First-principles data

Ti$_3$Pd$_2$Zn$_2$ [R-3m, No. 166] was studied in r²SCAN, where its log moment slope with log volume equals 2.92 and its hydrostatic bulk modulus equals 134 GPa.
CaRuIrGa$_2$ [P4/nmm, No. 129] was studied in r²SCAN, where its log moment slope with log volume equals 0.59 and its hydrostatic bulk modulus equals 118 GPa.
Y$_3$CoRh [P2$_1$/m, No. 11] was studied in r²SCAN, where its log moment slope with log volume equals 1.72 and its hydrostatic bulk modulus equals 65.0 GPa.
Sr$_4$Ru$_3$O$_{10}$ [I4/mmm, No. 139] was studied in r²SCAN, where its log moment slope with log volume equals 0.34 and its hydrostatic bulk modulus equals 164 GPa.
Mn$_5$Si$_3$ [I4mm, No. 107] was studied in r²SCAN, where its log moment slope with log volume equals 1.83 and its hydrostatic bulk modulus equals 119 GPa.
Hf$_5$Co$_4$Zn [P4/mmm, No. 123] was studied in r²SCAN, where its log moment slope with log volume equals 1.31 and its hydrostatic bulk modulus equals 144 GPa.
Within r²SCAN, Ni$_4$RuPt$_3$ [C2/m, No. 12] is found to have a log moment slope with log volume of 2.01 and a hydrostatic bulk modulus of 223 GPa.
Within r²SCAN, Sc8SnSb5 [I-4] is found to have a log moment slope with log volume of 0.33 and a hydrostatic bulk modulus of 75.7 GPa.